Simulation summary

## Ba4Cd2As3P in Cm
HSE06 results
conventional cell volume: 644.7 Å³
number of formula units Z: 2

## Ti₃W₁₃ in Amm2, No. 38
r2SCAN results
conventional cell volume (Z = 2): 506.6 Å³
volume per atom: 15.83 Å³

## TaNbN2 in P-6
MACE-MPA-0 (machine-learned potential) results
conventional cell volume: 136.2 Å³
number of formula units Z: 3
volume per atom: 11.35 Å³

## cesium silver indium chloride double perovskite in Fm3̄m, No. 225
PET-OMat-S (machine-learned potential) results
conventional cell volume (40 atoms): 1212 Å³
volume per atom: 30.30 Å³

## CuNiV2O7 in Cc
PBEsol results
conventional cell volume (44 atoms): 572.2 Å³

## nickel sulfarsenide in Pmn2₁, No. 31
LDA results
conventional cell volume (6 atoms): 89.51 Å³

## Ta₂NiB₂ in P4/mbm, No. 127
r2SCAN results
conventional cell volume: 111.1 Å³
number of formula units Z: 2

## Bi₂In₂Se₅ in P3̄m1, No. 164
r2SCAN+rVV10 results
conventional cell volume: 244.3 Å³
number of formula units Z: 1

## K₃NaTe₂O₆ in P3̄, No. 147
PBEsol results
conventional cell volume: 216.1 Å³
number of formula units Z: 1

## Mo7Si15BAsO48 in P1
r2SCAN+U results
conventional cell volume (72 atoms): 861.8 Å³
volume per atom: 11.97 Å³

## Ta₄CrMn in P4/mmm, No. 123
PBEsol results
conventional cell volume: 92.24 Å³
number of formula units Z: 1

## CaMn₃Fe₃P₄ in P6̄m2, No. 187
PBE results
conventional cell volume: 136.0 Å³
number of atoms in the cell: 11

## AgCuIn2Te4 in I-4
r2SCAN+SOC results
conventional cell volume (16 atoms): 514.7 Å³

## NaNCO in R3m, No. 160
LDA results
conventional cell volume (hexagonal axes): 154.6 Å³
number of formula units Z: 3

## strontium zinc oxide in Pnma, No. 62
r2SCAN results
conventional cell volume (Z = 4): 220.0 Å³

## CaMg₄Sn₂ in P4₂/mnm, No. 136
r2SCAN results
conventional cell volume: 354.3 Å³
number of formula units Z: 2

## LuCoC₂ in Amm2, No. 38
r2SCAN+D3 results
conventional cell volume: 89.12 Å³
number of formula units Z: 2

## ordered HgS₀.₂₅Te₀.₇₅ in P3m1, No. 156
optB88-vdW results
conventional cell volume: 279.6 Å³
number of atoms in the cell: 8

## KB₂H₇ in P2₁2₁2, No. 18
PBE results
conventional cell volume (Z = 2): 232.4 Å³

## CdSb-type zinc monoarsenide
BEEF-vdW results
conventional cell volume: 331.4 Å³
number of atoms in the cell: 16

## AuCuGa₂Te₄ in I4̄2m, No. 121
HSE06 results
conventional cell volume: 460.2 Å³
number of atoms in the cell: 16

## rock-salt silver(I) fluoride
PBE results
conventional cell volume: 126.0 Å³
number of atoms in the cell: 8
volume per atom: 15.75 Å³

## BaSrMg2Rh in Pmmn
r2SCAN results
conventional cell volume: 334.8 Å³
number of formula units Z: 2

## Zn₄SSe₂Te in Pmm2, No. 25
Stillinger-Weber (force field) results
conventional cell volume: 188.8 Å³
number of formula units Z: 1
volume per atom: 23.60 Å³

## Fe5Co6Ga in Immm
r2SCAN results
conventional cell volume: 275.5 Å³
number of formula units Z: 2
volume per atom: 11.48 Å³

## ZnAl in P4/mmm
r2SCAN results
conventional cell volume (Z = 1): 30.64 Å³

## CdZnOS in P4/nmm, No. 129
MACE-MPA-0 (machine-learned potential) results
conventional cell volume: 137.7 Å³
number of atoms in the cell: 8

## Ti₁₅S₂₈ in P1̄, No. 2
r2SCAN+rVV10 results
conventional cell volume: 809.3 Å³
number of formula units Z: 1

## LiFeS₂ in P3̄m1, No. 164
SevenNet-l3i5 (machine-learned potential) results
conventional cell volume: 57.15 Å³
number of atoms in the cell: 4

## CdMg3S2Te2 in R3m
SevenNet-0 (machine-learned potential) results
conventional cell volume (hexagonal axes): 691.6 Å³
number of formula units Z: 3

## CaBe₂As₂ in P3̄m1, No. 164
LDA results
conventional cell volume: 83.94 Å³
number of formula units Z: 1
volume per atom: 16.79 Å³

## Nb₆BiSb in Pm3̄, No. 200
r2SCAN results
conventional cell volume (8 atoms): 150.3 Å³